Simulation summary

ZnPt2Ca3 (space group Pnma)
functional: r²SCAN
closest Pt–Zn contact distance: 2.51 Å
closest Ca–Pt contact distance: 3.00 Å
closest Ca–Zn contact distance: 3.01 Å